First-principles data

According to SevenNet-l3i5 (machine-learned potential), Co3Pu [R-3m] has a unit cell volume (hexagonal axes, Z = 9) of 473.2 Å³ and a volume per atom of 13.14 Å³.
At the PBEsol level, Li6O8PV [Pm] shows a unit cell volume of 161.1 Å³ and a number of atoms in the cell of 16.
At the PBEsol level, In4NP3 [Cm] shows a unit cell volume (16 atoms) of 361.9 Å³.
According to vdW-DF, BrCl [Cmcm] has a unit cell volume of 266.4 Å³ and a number of atoms in the cell of 8.
According to r2SCAN, Ir3MoSi3Ti2 [Amm2] has a unit cell volume of 258.7 Å³, a number of formula units Z of 2 and a volume per atom of 14.37 Å³.
According to r2SCAN, LuMnB2 [Pnma] has a unit cell volume (Z = 4) of 184.5 Å³.
At the PBEsol level, Sr2ZnO2Br2 [C2/m] shows a unit cell volume of 298.1 Å³, a number of atoms in the cell of 14 and a volume per atom of 21.29 Å³.
At the revTPSS level, zircon-type O4PSc shows a unit cell volume of 253.9 Å³ and a number of formula units Z of 4.
According to r2SCAN, F6K2Ti [P6_3mc] has a unit cell volume of 268.0 Å³ and a number of atoms in the cell of 18.
At the GFN1-xTB (tight binding) level, AlAs2Ga [Cm] shows a unit cell volume of 730.1 Å³ and a number of formula units Z of 8.
According to r2SCANh, Li7BiSe2 [Ibam] has a unit cell volume (Z = 8) of 1469 Å³ and a volume per atom of 18.36 Å³.
According to PET-OMat-S (machine-learned potential), Fe2NiZnC [P4/mmm] has a unit cell volume (Z = 1) of 53.25 Å³ and a volume per atom of 10.65 Å³.
At the r2SCAN level, CuKO [I4/mmm] shows a unit cell volume of 469.0 Å³, a number of atoms in the cell of 24 and a volume per atom of 19.54 Å³.
According to PBEsol, B4CrW3 [Imm2] has a unit cell volume (16 atoms) of 156.8 Å³.
According to r2SCAN, Ba2FeKO3 [P4mm] has a unit cell volume of 143.6 Å³ and a number of formula units Z of 1.
At the r2SCAN+rVV10 level, alpha-As2Te3 [C2/m] shows a unit cell volume (Z = 4) of 585.8 Å³ and a volume per atom of 29.29 Å³.